DFT results

HSE predicts that the point defect Mg(Sc) in orthorhombic scandium(III) molybdate has a (1+/1-) defect level above the top of the valence band of 1.05 eV and a (1+/1-) defect level below the bottom of the conduction band of 4.09 eV.
DD-RSH-CAM gives the point defect H(i) in Be2SeS (No. 122) a (1+/1-) defect level above the top of the valence band of 2.26 eV and a (1+/1-) defect level below the bottom of the conduction band of 1.95 eV.
r²SCAN with HSE06 band edges predicts that the point defect V(Ta) in aluminum orthotantalate (AlTaO4) (No. 12) has a (2+/1+) defect level above the top of the valence band of 0.96 eV, a (2+/1+) defect level below the bottom of the conduction band of 4.79 eV, a (1+/0) defect level above the top of the valence band of 1.28 eV, a (1+/0) defect level below the bottom of the conduction band of 4.46 eV, a (0/1-) defect level above the top of the valence band of 1.88 eV and a (0/1-) defect level below the bottom of the conduction band of 3.86 eV.
r²SCAN with HSE06 band edges predicts that V on Ir's site in IrV3O9 (C2/c) (remark: further charges may be stable) has a (2+/1+) defect level above the top of the valence band of 0.06 eV, a (2+/1+) defect level below the bottom of the conduction band of 1.61 eV, a (1+/0) defect level above the top of the valence band of 0.69 eV and a (1+/0) defect level below the bottom of the conduction band of 0.98 eV.
HSE gives the point defect N(i) in a-Hf12.5Al25O62.5 (arithmetic mean over sites) (remark: this method failed its lab check; a learned potential made the glass) a (1+/0) defect level above the top of the valence band of 1.94 eV, a (1+/0) defect level below the bottom of the conduction band of 3.79 eV, a (0/1-) defect level above the top of the valence band of 2.41 eV, a (0/1-) defect level below the bottom of the conduction band of 3.32 eV, a (1-/2-) defect level above the top of the valence band of 3.61 eV and a (1-/2-) defect level below the bottom of the conduction band of 2.12 eV.
r²SCAN with HSE06 band edges predicts that a native vanadium interstitial in α-magnesium pyrovanadate (No. 14) has a (4+/3+) defect level above the top of the valence band of 1.19 eV, a (4+/3+) defect level below the bottom of the conduction band of 3.59 eV, a (2+/1+) defect level above the top of the valence band of 2.76 eV and a (2+/1+) defect level below the bottom of the conduction band of 2.02 eV.
HSE predicts that Sr on K's site in CsK2Sb (Fm-3m) (remark: further charges may be stable) has a (1+/0) defect level above the top of the valence band of 1.76 eV and a (1+/0) defect level below the bottom of the conduction band of 0.01 eV.
DD-RSH-CAM predicts that Au vacancy in Ag3AuSeS (I213) has a (1+/1-) defect level above the top of the valence band of 0.45 eV and a (1+/1-) defect level below the bottom of the conduction band of 0.60 eV.
r²SCAN predicts that the V(O)–Na(Mg) center in magnesium monoxide (MgO) has a (1+/0) defect level above the top of the valence band of 2.34 eV and a (0/1-) defect level above the top of the valence band of 3.75 eV.
HSE gives the Cu(i)–Zr(Si) center in alpha-quartz silicon(IV) oxide (remark: the host may rearrange around Zr_Si–Cu_i(-1)) a (1+/1-) defect level above the top of the valence band of 5.56 eV and a (1+/1-) defect level below the bottom of the conduction band of 2.22 eV.
HSE predicts that the point defect V(Cu) in AlGaCu2Se2S2 (No. 5) (Wyckoff position 2a (0, 0, 0)) has a (0/1-) defect level above the top of the valence band of 0.10 eV and a (0/1-) defect level below the bottom of the conduction band of 2.07 eV.
HSE gives the point defect V(Te) in CdHgTe2 (No. 31) (Wyckoff position 2a (0, 0.08, 0.37)) (remark: further charges may be stable) a (2+/0) defect level above the top of the valence band of 0.52 eV and a (2+/0) defect level below the bottom of the conduction band of 0.20 eV.